crystal & method & vibrational free energy at 50 K [meV per atom] & vibrational free energy at 100 K [meV per atom] & vibrational free energy at 200 K [meV per atom] & vibrational free energy at 298 K [meV per atom] & vibrational free energy at 600 K [meV per atom] & vibrational free energy at 1000 K [meV per atom] \\
\hline
cubic perovskite CsCaH$_3$ & r²SCAN & 89 & 86 & 73 & 55 & -33 & -201 \\